Formula, Symmetry, Method, Remark, Energy of mixing from Pd and Ir in the Fm-3m structure [meV/atom]
cubic Ir-Pd compound IrPd3, "Pm-3m, no. 221", PW91, doubtful: it includes the strain energy of another functional's geometry, 133.7